Computed values

orthorhombic Rh2SrB2 in Fddd
functional: DFT-r2SCAN
unit cell volume (40 atoms): 603.2 Å³

CaAg2Ga in Pnma
functional: DFT-r2SCAN
volume of the unit cell (Z = 4): 331.7 Å³
volume per atom: 20.73 Å³

hexagonal AlW4GeC2 in P-6m2
functional: HSEsol
volume of the unit cell (8 atoms): 103.9 Å³

TaNbSn4 in I422
functional: SevenNet-l3i5 (machine-learned potential)
volume of the conventional unit cell: 272.6 Å³
number of formula units Z: 2

trigonal Ta2ZrC3 in P-3m1
functional: DFT-PBEsol
unit cell volume (6 atoms): 68.86 Å³
volume per atom: 11.48 Å³

orthorhombic AgRb2CsF5 in Immm
functional: DFT-r2SCAN
cell volume V (Z = 2): 370.1 Å³
volume per atom: 20.56 Å³

orthorhombic RbSb in P2_12_12_1
functional: r²SCAN0
volume of the unit cell (16 atoms): 685.3 Å³
volume per atom: 42.83 Å³

K2Li8NbVO10 in P1
functional: DFT-PBEsol
volume of the conventional unit cell: 232.9 Å³
number of atoms in the cell: 22
volume per atom: 10.59 Å³